- type-A CoSi2(111)/Si(111) interface with Sb substituted for Si, 1.95×10¹⁴ atoms/cm²: HSE06 hybrid DFT (remark: the contact is strongly strained; an idealized interface; the same calculation in r2SCAN failed its lab check) segregation energy from bulk Si -0.55 eV, E_seg (relative to bulk CoSi2) -0.54 eV, partitioning energy (bulk CoSi2 minus bulk Si) -0.01 eV
- NiSi(100)/Si(111) interface with W substituted for Ni, 1.3×10¹⁴ atoms/cm²: HSE06 hybrid DFT (remark: the contact is strongly strained; an idealized interface; the same calculation in r2SCAN failed its lab check) E_seg (relative to bulk NiSi) -0.84 eV